First-principles data

crystal & symmetry & method & result \\
\hline
rhombohedral Mg2SiGeO6 & R3 & PET-OMAD-S (machine-learned potential) & unit cell volume (hexagonal axes) 279.4 Å³; number of formula units Z 3 \\
TiBrCl & P4/nmm & SevenNet-l3i5 (machine-learned potential) & volume of the unit cell 139.1 Å³; number of atoms in the cell 6; volume per atom 23.19 Å³ \\
orthorhombic Ga2SnGeS6 & Fdd2 & PBEsol & unit-cell volume (160 atoms) 3757 Å³ \\
K3B6O10Cl & R3m & vdW-DF3-opt2 & cell volume V (hexagonal axes) 775.2 Å³; number of atoms in the cell 60; volume per atom 12.92 Å³ \\